Computed values

CHGNet 0.3.0 (machine-learned potential) run on Y2Sc2Si3 (P-6m2, No. 187) finished: cell volume = 175.3 Å³, number of atoms in the cell = 7
rVV10 run on C6H14Cl4CoSb2 (P21/c) finished: cell volume = 1388 Å³, number of atoms in the cell = 108
PET-OMat-S (machine-learned potential) run on HfZr3Mo2Ge4 (Amm2, No. 38) finished: cell volume = 358.3 Å³, number of formula units Z = 2
r2SCAN+rVV10 run on CsBO2 (R-3m, No. 166) finished: cell volume (hexagonal axes) = 239.4 Å³, number of formula units Z = 3
rev-vdW-DF2 run on ZnSc2S4 thiospinel finished: cell volume (56 atoms) = 1149 Å³
DFT-LDA run on ZnPt2In (Pmm2, No. 25) finished: cell volume = 61.96 Å³, number of formula units Z = 1
DFT-LDA run on VCoSi (F-43m, No. 216) finished: cell volume = 151.0 Å³, number of atoms in the cell = 12
DFT-LDA run on RbLaS2 (R-3m, No. 166) finished: cell volume (hexagonal axes) = 344.5 Å³, number of atoms in the cell = 12
DFT (r2SCAN) run on CaPdSb (Pnma) finished: cell volume (12 atoms) = 271.7 Å³, volume per atom = 22.64 Å³
DFT (PBEsol) run on HfZrGe2O8 (I-4m2, No. 119) finished: cell volume = 282.0 Å³, number of formula units Z = 2
DFT (r2SCAN) run on fcc Cu finished: cell volume (4 atoms) = 45.92 Å³
DFT (r2SCAN) run on Ni4AgSn2Sb (I4/mmm) finished: cell volume = 274.3 Å³, number of formula units Z = 2
r2SCAN+U run on ErMoF6 (P312) finished: cell volume = 119.2 Å³, number of atoms in the cell = 8
DFT (r2SCAN) run on Hf5ZrZn4 (P4/mmm, No. 123) finished: cell volume = 187.5 Å³, number of formula units Z = 1, volume per atom = 18.75 Å³
DFT (r2SCAN) run on Zn2ZrO4 (Imma, No. 74) finished: cell volume = 331.5 Å³, number of atoms in the cell = 28
MACE-MPA-0+D3(BJ) (machine-learned potential) run on Al3InO6 (Pc, No. 7) finished: cell volume = 184.9 Å³, number of formula units Z = 2